{"compound": "Ba2RhRuO6", "space_group": "C2/m", "method": "DFT-r2SCAN", "μ_0M_s [T]": 0.27, "spin polarization at E_F [%]": 67}